Simulation summary

[GGA-PBEsol] YCoZn₄ in F4̄3m, no. 216: volume of the conventional unit cell (Z = 4) = 357.5 Å³
[GGA-PBE] HfTiV₄H₈ in I4̄, no. 82: cell volume = 220.9 Å³, number of formula units Z = 2
[r²SCAN] hafnium pyrophosphate in P2₁2₁2₁, no. 19: volume of the unit cell = 591.2 Å³, number of formula units Z = 4
[SevenNet-l3i5 (machine-learned potential)] baddeleyite-type hafnium oxide: conventional cell volume (12 atoms) = 140.3 Å³
[GGA-PBEsol] InB2N2P in Cm: unit cell volume (Z = 4) = 359.7 Å³
[r²SCAN+rVV10] Na₂MgSnSe₄ in I4̄2m, no. 121: conventional cell volume (Z = 2) = 391.5 Å³
[GGA-PBEsol] Cu3Au-type Ag₃Au: volume of the conventional unit cell (4 atoms) = 66.67 Å³
[GGA-PBEsol] GeSiO4 in Cmmm: volume of the conventional unit cell = 103.0 Å³, number of atoms in the cell = 12